First-principles data

formula & space group & case & method & remark & result \\
\hline
MgMnGe2O6 & C2/c & - & r2SCAN+U & - & m* of holes at 24° from the normal to (001) 7.8 m₀; effective mass of holes in the b direction 15 m₀; [10−1] hole mass 19 m₀ \\
C2H7GdO8S & P-1 & - & r2SCAN+rVV10 & - & hull distance 31 meV/atom; cohesive energy Ec 4.71 eV per atom; crystal density 3.36 g/cm^3 \\
MnIrPt & P4mm & - & DFT (r2SCAN) & - & formation energy per atom -0.4 eV per atom \\
InZr4S8 & R-3m & - & r2SCAN+rVV10 & - & worst-axis resistivity scaling figure of merit ρ0 × λ 220 ×10⁻¹⁶ Ω m² \\
ZnTi(BO3)2 & P21/c & Li_Zn defect, at the allowed chemical potentials that minimize its formation energy & r2SCAN with HSE06 band edges & further charges may be stable & E_form at the VBM (q = +1) 2.11 eV; E_form at the VBM (q = 0) 1.65 eV; E_form at the VBM (q = -1) 2.65 eV \\
Cs2CaPu3O12 & P-1 & - & r2SCAN shifted to the HSE06 gap & - & refractive index n for 589 nm light polarised at 35° to the c axis 2.07; refractive index n for 589 nm light polarised at 56° to the c axis 2.19; n(589 nm) at 52° from the b axis 2.37 \\
amorphous Si50Sr32Zr18 oxynitride with 35% N & - & - & r2SCAN with HSE06's shift & a learned potential made the glass & computed E_Tauc 3.940 eV; refractive index at a wavelength of 633 nm 1.910 \\
MgAl2TiO6 & R3 & O vacancy, site 9b at 0.06 0.7 0.28 & r2SCAN with HSE06 band edges & further charges may be stable & E_ZPL (hole capture, initial charge +1) 3.43 eV; reorganization energy for hole capture by the q = +1 defect 1.14 eV; average phonon energy for hole capture in charge state +1 68 meV; Huang–Rhys factor (lower bound) for hole capture in the +1 charge state 16.8; classical barrier height Eb for nonradiative h⁺ capture at q = +1 1.15 eV; free-to-bound emission peak (radiative hole capture, initial q = +1) 2.29 eV \\
RbTlO2 & R-3m & - & DFT (r2SCAN) & - & electron Fröhlich coupling constant 1.27; electron polaron stabilization energy 65 meV; polaron mass for electrons 0.39 m₀; average LO phonon energy 51 meV \\
BiScS2 & P3m1 & - & r2SCAN+rVV10 & - & CIELAB lightness 67; redness (a*) -7; b* 5; C*ab 8 \\
Cu3Zn & Imm2 & - & DFT (r2SCAN) & - & worst-axis resistivity scaling figure of merit ρ0 × λ 8.75 ×10⁻¹⁶ Ω m² \\
ordered CsAlSe0.5S1.5 & Pm & - & DFT (r2SCAN) & - & static dielectric constant ε0 7 \\
ordered Cs1.5Na0.5MoO4 & P-3m1 & (11-20)-oriented surface, 2 O termination above Cs3NaMo2O4 & DFT (r2SCAN) & - & occupied surface-state energy relative to the VBM 0.35 eV; mean in-plane tensile surface stress 0.2 N/m \\
B19 TiPd & - & - & rVV10 & - & total magnetic moment per atom 0.0 μ_B/atom \\
BaCa4Si3 & P4/mmm & - & DFT (r2SCAN) & - & incompressibility 39 GPa \\
La2Rh4NiAs3 & P-4m2 & - & hybrid DFT (HSE06) & doubtful & electron spin polarization in an energy window around EF -33.16 %; largest atomic spin magnetic moment 0.894 Bohr magnetons \\
YbBe2Si2 & P4/nmm & - & DFT (r2SCAN) & - & unscreened Drude ħω_p 3.57 eV; smallest principal Drude plasma energy ħω_p 2.25 eV; lowest plasmon energy 16.58 eV; solar absorptivity of the opaque material 45 %; luminous transmittance T_lum for a 10 nm thin film 26 %; hyperbolic window width 0.00 eV \\
MgRh3B & Pm-3m & - & DFT-PBEsol & - & atomic volume 13 Å3/atom \\
rock-salt TiN & Fm-3m & (100)-oriented surface & DFT (r2SCAN) & - & γ_surf 1.5 J m⁻² \\
Tl2LiAgI2Cl2 & Pmm2 & - & MACE-MPA-0 (machine-learned potential) & - & atomic volume 33 Å3/atom \\
C26H20N2O4Se4 & C2/c & - & rVV10 & - & average electron effective mass 2.33 m₀ \\
Y2In9Sn & P4/mmm & - & DFT (r2SCAN) & - & electric field gradient Vzz at Sn 8.33 ×10²¹ V/m²; electric field gradient asymmetry η at the tin nucleus 0.00 \\
MgSi2O5 & Cmme & - & DFT (r2SCAN) & - & atomic volume 15 Å3/atom \\
ordered Cs0.5Rb0.5SrBi & P4mm & - & r2SCAN+rVV10 & - & shortest Sr–Bi distance 3.37 angstrom; shortest Rb–Bi distance 3.76 angstrom; shortest Cs–Bi distance 3.80 angstrom \\
zinc-blende CdTe & - & Va_Te-Ga_Cd pair & hybrid DFT (HSE06) & - & M_tot (q = +3) 0 Bohr magnetons; M_tot (q = +1) 0 Bohr magnetons; M_tot (q = -1) 0 Bohr magnetons \\
NaLaEuF6 & P3 & - & hybrid DFT (HSE06) & - & computed min. direct gap 3.22 eV \\
Pt5CdP & P4/mmm & - & DFT (r2SCAN) & - & ratio of the two largest principal plasma energies (smaller/larger) 1; total solar absorptance of a smooth, flat surface 38 %; luminous transmittance in daylight (10 nm film) 16 %; plasmonic quality factor −ε1/ε2 at 633 nm 0.03; reflectivity R(λ = 633 nm) 61 %; 633 nm reflectivity contrast between light polarizations 0 points \\
ordered Zr0.5Ti0.5NiSn & Pm & - & DFT (r2SCAN) & - & electron DOS effective mass 1.9 m₀; Nc at 300 K 6.4e+19 per cm³; spacing of the two lowest CBs 0.00 eV; effective hole mass 1.1 m₀; valence-band density-of-states effective mass 3.7 m₀; 300 K effective density of valence-band states NV 1.8e+20 per cm³ \\
Mg2Ga2SeS4 & P-3m1 & Va_Ga defect & hybrid DFT (HSE06) & - & transition level ε(1-/3-) measured from the VBM 0.80 eV; transition level ε(1-/3-) measured down from the CBM 0.54 eV \\
La4Si2O7Se3 & I41/amd & H_i defect & r2SCAN with HSE06 band edges & - & transition level ε(1+/1-) measured from the VBM 1.96 eV; transition level ε(1+/1-) measured down from the CBM 1.37 eV \\
AsOF & Pna21 & - & r2SCAN+rVV10 & - & electric field gradient Vzz at As -29.4 ×10²¹ V/m²; electric field gradient asymmetry η at the arsenic nucleus 0.34; As NQCC (absolute value) 221 MHz; highest As NQR frequency 113 MHz; electric field gradient Vzz at O 11.8 ×10²¹ V/m²; electric field gradient asymmetry η at the oxygen nucleus 0.61 \\
ThCrB4 & Pbam & - & DFT (r2SCAN) & - & volume-normalised absorption cross-section of a small spherical particle in water over 400–700 nm 11 μm²/μm³; volume-normalised absorption cross-section of a small spherical particle in water over 700–1350 nm 5.4 μm²/μm³ \\